Calculated properties

CeNF (space group R-3m), in the ThNF lattice by GGA-PBEsol => hole mass (harmonic mean over directions) 1.562 m_e, shear modulus (Hill average) 42.25 GPa, Young's modulus (Hill average) 102.9 GPa, elastic constant C11 149.6 GPa, elastic constant C12 50.69 GPa
SrTiO3(110)/ZrSe3(001) by r2SCAN+rVV10 with HSE06 band edges => valence offset (film less substrate) -1.58 eV, conduction offset (film less substrate) 0.813 eV
AgNiY2 (space group Amm2) by r²SCAN => lattice constant a 4.546 Å, lattice constant b 3.761 Å, lattice constant c 10.46 Å, density 6.396 g/cm³, mean distance to the nearest neighbour 2.862 Å, shortest distance from Y to its first shell of neighbours 2.930 Å
Mg2Ir2B (space group Cmmm) by r²SCAN (remark: elastically unstable) => density 10.3 g/cm³
SrYAgSe3 (space group C2/m) by r2SCAN+rVV10 => volume 26 Å³ per atom
InNa2F5 (space group Cmcm) by r²SCAN => gap slope with pressure 18.0 meV/GPa, theoretical gap slope with log volume -0.71 eV, theoretical least direct gap slope with log volume -0.80 eV, hydrostatic bulk modulus 39.3 GPa
HgRbBrCl2 (space group Cmcm) by r2SCAN+rVV10 => quadrupole coupling size (Br) 145 MHz, highest NQR line (Br) 72.4 MHz, field gradient Vzz (Cl) 18.6 ×10²¹ V/m², field gradient's asymmetry (Cl) 0.04, quadrupole coupling size (Cl) 36.7 MHz, highest NQR line (Cl) 18.3 MHz
AgLaSi2 (space group Cmcm) by GGA-PBEsol => shear modulus 61 GPa, Young's modulus 151 GPa
Co4HfSc3 (space group Pmmm), ε_biax = +1.5% in the (001) plane by GGA-PBEsol => volume 15 Å³ per atom
GaSb/Cd0.625Mg0.375S0.25Se0.1875Te0.5625 heterojunction, (110) orientation, at the in-plane lattice constant of GaSb by HSE06 + spin-orbit coupling => hole barrier from the first layer into the second 1.242 eV, theoretical first layer's gap 0.593 eV, theoretical second layer's gap 1.776 eV
Al9Ir2Y (space group I41/amd) by r²SCAN => shear modulus 53.2 GPa, Young's modulus 140 GPa, Poisson ratio 0.32, density 6.07 g/cm³, hydrostatic bulk modulus 127 GPa, universal anisotropy index 0.10
Mg3RuPd2Sn3 (space group P-62m) by HSE12s (remark: doubtful) => density of states within about 0.2 eV of the Fermi level 0.397 states/eV per atom